Na₂Pd(SeO₃)₂ (C2/m, #12) was studied in r²SCAN, where its sodium electric field gradient (V_zz) equals 1.27 ×10²¹ V/m², its η_Q(Na) equals 0.94, its Na quadrupolar coupling constant C_Q (absolute value) equals 3.19 MHz, its highest zero-field quadrupole resonance frequency of the Na nuclei equals 1.81 MHz, its selenium electric field gradient (V_zz) equals -34.8 ×10²¹ V/m² and its η_Q(Se) equals 0.08.

Hf substituting for Ti (next to 6 Ge, 4 Si, 2 Ti and 2 W) in Ti3WGe4Si4 (P2) (1 in 6) was studied in r²SCAN, where its unit-cell edge length a equals 6.049 Å, its b-axis length equals 4.868 Å, its length of lattice vector c equals 6.078 Å, its average of the 14 shortest interatomic distances from the doping site equals 2.916 Å and its ΔV/V (per-atom volumes) equals 1.630 %.

Hg₄SiS₆ (Cc, #9) was studied in r²SCAN, where its Hg 5d PDOS per atom integrated over occupied states equals 10, its VBM-referenced center of mass of the occupied Hg 5d partial DOS equals -6.10 eV, its Si 3p PDOS per atom integrated over occupied states equals 2.2, its S 3p PDOS per atom integrated over occupied states equals 4.9 and its VBM-referenced center of mass of the occupied S 3p partial DOS equals -2.35 eV.

Pr(SO₄)Cl (P2₁/c, #14) was studied in r²SCAN (remark: without LO-TO splitting), where its maximum zone-center phonon frequency (no LO-TO splitting) equals 1224 cm^-1.

Within r²SCAN, RhZn₄Ga (C2/c, #15) is found to have a calculated energy gap of 0.00 eV.

SrRuO₃(O₂) (P2₁/m, #11) was studied in r²SCAN, where its net magnetic moment μ equals 0.00 μB per atom.

Within r²SCAN+rVV10, BaAgAuSiTe₄ (C2, #5) (remark: without LO-TO splitting) is found to have a maximum zone-center phonon frequency (no LO-TO splitting) of 359 cm^-1.

uranium nitride chloride (P4/nmm, #129) (300 K) was studied in r²SCAN, where its phonon thermal conductivity along the a axis equals 8.3 W/mK, its b-axis lattice thermal conductivity equals 8.3 W/mK and its c-axis phonon thermal conductivity k_ph equals 0.85 W/mK.

Within r²SCAN, MgHfPt (P4/nmm) is found to have a magnesium electric field gradient (V_zz) of -1.17 ×10²¹ V/m², a η_Q(Mg) of 0.00, a Mg quadrupolar coupling constant C_Q (absolute value) of 5.64 MHz, a highest zero-field quadrupole resonance frequency of the Mg nuclei of 1.69 MHz and a η_Q(Hf) of 0.00.

CdHg₅SSe₅ (P3m1, #156) was studied in PBEsol, where its mean atomic volume equals 28.3 Å3/atom.

Within r²SCAN, FeCo₆Pt₁₂ (R3̄, #148) is found to have a magnitude of the Fe spin magnetic moment with spin-orbit coupling of 3.41 μ_B, a magnitude of the Co spin magnetic moment with spin-orbit coupling of 2.21 μ_B, a magnitude of the Pt spin magnetic moment with spin-orbit coupling of 0.33 μ_B and a net spin magnetic moment including spin–orbit interaction of 19.55 μB per formula unit.

Within r²SCAN with HSE06 band edges, substitutional molybdenum on the arsenic site (Mo_As) in SrAgAsO₄ (Cmcm, #63) (remark: further charges may be stable) is found to have an emission bandwidth at room temperature for hole capture by a center of charge 0 of 0.62 eV.

Within r²SCAN, RhPd2Sn2 (Cmc21) is found to have an average Bader volume per Rh atom of 17.8 Å³, an average Bader volume per Pd atom of 17.2 Å³ and an average Bader volume per Sn atom of 16.9 Å³.

Within HSE06, Cs2LiAsS4 (Cmc21) is found to have a calculated minimum direct energy gap of 3.04 eV and a calculated band gap with SOC of 2.99 eV.

Within r²SCAN, TiW4Si3 (I4/mcm) is found to have a crystal density of 12.53 g cm⁻³, a formation energy ΔE_cp relative to the most competing phases of 106 meV/atom, a cohesive energy of 6.55 eV/atom and a DOS at E_F of 0.61 per eV per atom.

Within r²SCAN, Ca₂Au₄ZnSn₃ (P4̄m2, #115) is found to have a formation energy of -0.51 eV/atom.

Within r²SCAN, nickel disilicide deposited on gallium nitride (0001̄) is found to have an areal energy density of the interface of 1.32 J/m^2.

A strontium-site vacancy (V_Sr) in strontium titanium oxide (R3̄c, #167) was studied in HSE06 (remark: By its imaginary polar vibration the perfect crystal would distort at 0 K, and these numbers are for the undistorted form), where its E(2+/2-) - E_VBM equals 0.66 eV and its E_CBM - E(2+/2-) equals 2.75 eV.

CaAgGa₂ (Pnma, #62) was studied in r²SCAN, where its Ca-3d N(E_F) per eV per Ca atom equals 0.31, its Ag-4d N(E_F) per eV per Ag atom equals 0.056, its Ga-4s N(E_F) per eV per Ga atom equals 0.027 and its Ga-4p N(E_F) per eV per Ga atom equals 0.40.

Ca₃Mg₂In₄ (C2/m, #12) was studied in r²SCAN, where its modulus of elasticity in shear equals 28.3 GPa, its modulus of elasticity equals 68.2 GPa, its Poisson's ratio equals 0.21, its crystal density equals 4.31 g cm⁻³, its bulk modulus (K) equals 37.2 GPa and its universal elastic anisotropy index equals 0.38.

Within r²SCAN+rVV10, magnesium ditelluride (100) on Si₂CN₄(100) is found to have a separation work of 0.589 J/m^2, a shortest interfacial contact distance of 2.16 Å and an interface dipole Δ of -0.405 eV.

Within r²SCAN, FeNi₁₂Al₃ (P4/mmm, #123) is found to have a magnetic moment on the iron atom of 3.20 μ_B.

Within r²SCAN+rVV10, Y₅Si₃(0001) on lithium selenide (111) (remark: this method failed a lab check: work of separation) is found to have a separation work of 0.880 J/m^2.

Within PBEsol, ordered Cs₂CaTe₁.₅S₀.₅ (Cm, #8) is found to have a mean high-frequency relative permittivity of 3.993 and a polarization-averaged long-wavelength refractive index of 1.998.

Within BLYP, A-lanthanum(III) oxide (uniaxially strained by +2% along [112̄0]) (remark: doubtful) is found to have a harmonic average of the effective mass of holes over crystal directions of 1.558 m_e.

Within SevenNet-0 (machine-learned potential), SrCo₂Pb₂ (I4/mmm, #139) (remark: doubtful: it relaxed to a cell whose proportions differ from the given one's by over 8%) is found to have a lowest ω_opt(Γ) (< 0 if imaginary) of -67.86 cm^-1.

ScFeP (P6̄2m, #189) was studied in r²SCAN, where its density of states at the Fermi level equals 0.37 per eV per atom.

Within LDA, ordered Ba₀.₅Sr₀.₅SeO₄ (P3̄m1, #164) is found to have an elastic constant C33 of 97.32 GPa, an elastic constant C44 of 22.07 GPa, a ν_VRH of 0.377, a polycrystalline P-wave velocity of 4.583 km s⁻¹, an isotropic aggregate V_S of 2.034 km s⁻¹ and a Θ_D (elastic) of 262.6 K.

Ti₃Pt₄Bi₄ (I4̄2m, #121) (biaxial ε_∥ = +2%, (100) plane) was studied in GW (G₀W₀@HSE06), where its calculated E_g^dir equals 1.275 eV.

Within r²SCAN, Cd₂SnSeS₃ (Cm, #8) (remark: doubtful) is found to have a harmonic average of the effective mass of holes over crystal directions of 0.563 m_e.

Within r²SCAN with spin–orbit coupling, KTl5Br6 (C2/m) is found to have a hole-band spin splitting of 0.00 meV, an α (VB spin splitting) of 0.00 eV Å, a spin-splitting energy ΔE (CB) of 0.00 meV and a conduction-band spin-splitting constant α of 0.00 eV Å.

Within r²SCAN, Ag₄Au₃Ga₂ (C2/m, #12) is found to have an unscreened Drude plasma energy of 6.76 eV, a minimum Drude plasma frequency over polarization directions of 6.29 eV, a −ε_1/ε_2 at 633 nm of 1.4, an opaque-surface solar absorptance α_sol of 21 %, a VLT (10 nm film) of 29 % and a hyperbolic spectral bandwidth Δ(ħω) of 0.00 eV.